Calculated properties

MgZn₄Se₃Te₂ [Cm]; HISS+SOC; conventional cell volume 513.7 Å³; number of formula units Z 2
Ag₃Zn₂ [Immm]; r2SCAN; conventional cell volume (Z = 2) 158.9 Å³
Ga₂Al₅P₄As₃ [R3m]; HSE06; conventional cell volume (hexagonal axes, 42 atoms) 900.7 Å³; volume per atom 21.44 Å³
W₃MoSi₈ [P2/m]; PBE; conventional cell volume 164.3 Å³; number of formula units Z 1